Ag2NiInF7 (Imma)
functional: r2SCAN+U
volume of the unit cell (Z = 4): 620.4 Å³

SrOs$_{2}$Be$_{2}$ (I4/mmm, tetragonal)
functional: SCAN
volume of the unit cell: 167.1 Å³
number of formula units Z: 2
volume per atom: 16.71 Å³

Ta$_{4}$Nb$_{4}$Co (I4/mmm, tetragonal)
functional: GGA-PBEsol
volume of the unit cell (Z = 2): 301.9 Å³

KCeGa8 (P4/mmm)
functional: r²SCAN
volume of the unit cell: 205.7 Å³
number of atoms in the cell: 10

ordered PtNiGe$_{0.5}$Si$_{1.5}$ (Pm, monoclinic)
functional: PET-OMat-S (machine-learned potential)
volume of the unit cell (8 atoms): 113.2 Å³

RuPt (Pm-3m, cubic)
functional: WC
volume of the unit cell (Z = 1): 29.24 Å³

HfZrPt$_{2}$S$_{8}$ (C2/m, monoclinic)
functional: r2SCAN+D3(BJ)
volume of the unit cell: 494.0 Å³
number of formula units Z: 2

InNb$_{3}$O$_{9}$ (P2$_{1}$, monoclinic)
functional: GGA-PBEsol
volume of the unit cell: 312.8 Å³
number of atoms in the cell: 26
volume per atom: 12.03 Å³

Au$_{4}$CuAl$_{5}$ (P-6m2, hexagonal)
functional: MACE-MPA-0 (machine-learned potential)
remark: doubtful: it relaxed to a cell whose proportions differ from the given one's by over 8%
volume of the unit cell (10 atoms): 169.4 Å³
volume per atom: 16.94 Å³

FePd$_{3}$ (R-3m, rhombohedral)
functional: r²SCAN
volume of the unit cell (hexagonal axes, Z = 12): 690.7 Å³

RbNiO$_{6}$I (P312, trigonal)
functional: PET-OMAD-S (machine-learned potential)
volume of the unit cell (Z = 1): 139.6 Å³

PtAgRhAl (Pmmm, orthorhombic)
functional: r²SCAN
volume of the unit cell: 59.44 Å³
number of formula units Z: 1

Ba$_{2}$Cd$_{2}$I (P-6m2, hexagonal)
functional: r²SCAN
volume of the unit cell: 201.2 Å³
number of atoms in the cell: 5

La2O2Te (I4/mmm)
functional: DFT-LDA
volume of the unit cell: 210.3 Å³
number of formula units Z: 2

V$_{4}$GaSnC$_{2}$ (Pmmn, orthorhombic)
functional: r²SCAN
volume of the unit cell: 200.3 Å³
number of formula units Z: 2

GaAl$_{6}$P$_{7}$ (R3m, rhombohedral)
functional: GGA-PBEsol
volume of the unit cell (hexagonal axes): 857.5 Å³
number of formula units Z: 3
volume per atom: 20.42 Å³

PtAu$_{2}$Al (I-4m2, tetragonal)
functional: GGA-PBEsol
volume of the unit cell: 125.6 Å³
number of formula units Z: 2

strontium thiogallate (SrGa$_{2}$S$_{4}$) (Fddd, orthorhombic)
functional: HSEsol
volume of the unit cell: 5134 Å³
number of atoms in the cell: 224

NaIr2P2 (I4/mmm)
functional: r²SCAN
volume of the unit cell (10 atoms): 182.7 Å³

NaPuH$_{2}$Br$_{8}$ (P-1, triclinic)
functional: r2SCAN+rVV10
volume of the unit cell: 352.4 Å³
number of formula units Z: 1
volume per atom: 29.37 Å³

Mg2Sc2N2SO (I4/mmm)
functional: r²SCAN
volume of the unit cell: 197.7 Å³
number of formula units Z: 2

TiFeRu4Al2 (I41/amd)
functional: r²SCAN
volume of the unit cell: 429.4 Å³
number of formula units Z: 4

ordered SnP$_{0.5}$As$_{0.5}$ (R3m, rhombohedral)
functional: TM
volume of the unit cell (hexagonal axes, 12 atoms): 373.9 Å³

CdSn (Pm-3m, cubic)
functional: r2SCAN+rVV10
volume of the unit cell: 49.47 Å³
number of atoms in the cell: 2
volume per atom: 24.73 Å³